{"compound": "InVO4", "space_group": "C2/m", "method": "DFT (r2SCAN)", "occupation n_2p per O atom": 4.8, "O 2p-band center vs. VBM (occupied states) [eV]": -2.57}